First-principles data

| formula | symmetry | functional | remark | bulk/shear modulus ratio | P-wave velocity V<sub>P</sub> [km s⁻¹] | transverse elastic wave velocity v<sub>t</sub> [km s⁻¹] | mean sound speed [km s⁻¹] | θ<sub>D</sub> [K] | κ<sub>min</sub> [W m⁻¹ K⁻¹] |
|---|---|---|---|---|---|---|---|---|---|
| Ba<sub>8</sub>AsN<sub>4</sub> | #12 | r²SCAN+rVV10 | metallic, and in good metals electrons carry most of the heat | 4.23 | 2.70 | 1.14 | 1.29 | 120 | 0.27 |
| Ca<sub>6</sub>Pt<sub>2</sub>In | #71 | r2SCAN meta-GGA | metallic, and in good metals electrons carry most of the heat | 1.99 | 3.65 | 2.00 | 2.23 | 217 | 0.45 |